DFT results

r²SCAN+rVV10 gives orthorhombic Ag<sub>2</sub>GeSeS<sub>2</sub> (space group No. 36) a cell volume V (Z = 4) of 555.4 Å³ and a volume per atom of 23.14 Å³.